Simulation summary

ZnF3 (space group R-3c, no. 167) was studied in HSE06, where its calculated single-spin-channel band gap equals 9.07 eV.

Within r2SCAN+U, SrCaFe(PO4)2 (space group P-1) is found to have a r.m.s. amplitude of vibration of strontium parallel to the a axis at 298 K of 0.109 angstrom, an rms displacement of Sr along the b axis at 298 K of 0.096 angstrom, an rms displacement of Sr along c at 298 K of 0.087 angstrom, a r.m.s. amplitude of vibration of calcium parallel to the a axis at 298 K of 0.095 angstrom, an rms displacement of Ca along the b axis at 298 K of 0.085 angstrom and an rms displacement of Ca along c at 298 K of 0.084 angstrom.